crystal	space group	functional	result
Ge$_{2}$SrTe$_{3}$	#164	SCAN	volume of the conventional unit cell 179.7 Å³; number of atoms in the cell 6; volume per atom 29.95 Å³
CaO$_{4}$Ti$_{2}$	#98	r²SCAN	conventional cell volume 326.2 Å³; number of atoms in the cell 28
SrCaTl14	P4/mmm	r²SCAN	unit cell volume (16 atoms) 473.9 Å³
AgCrO$_{6}$Pu	#163	r²SCAN	unit cell volume (18 atoms) 225.0 Å³
HfZrCo2Zn	C2	HSE	conventional cell volume (Z = 2) 153.8 Å³
Cu$_{2}$SnTaTe$_{5}$	#11	r²SCAN+rVV10	unit cell volume (Z = 4) 975.2 Å³
K3NiOTe	P21	r²SCAN	unit-cell volume (Z = 2) 362.6 Å³
In2AlGaO6	Cm	rVV10	volume of the conventional unit cell (20 atoms) 255.8 Å³
Be$_{12}$Ta	#139	r²SCAN	cell volume V (Z = 2) 223.9 Å³
AuLiS	#70	r²SCAN+D4	unit cell volume (Z = 16) 899.0 Å³
ordered PbS$_{0.25}$Se$_{0.25}$Te$_{0.5}$	#25	PET-OMAD-S (machine-learned potential)	volume of the conventional unit cell 242.2 Å³; number of atoms in the cell 8; volume per atom 30.27 Å³
S$_{3}$W	#74	GGA-PBEsol	unit cell volume (Z = 4) 300.9 Å³